First-principles data

Crystal	Symmetry	Method	Lowest zone-center optical phonon frequency (negative if imaginary) [cm^-1]
BaPt3Ga2	P6/mmm	PET-OMat-S (machine-learned potential)	52.95
tetragonal V3Ta2TiC6	No. 99	GGA-PBEsol	87.45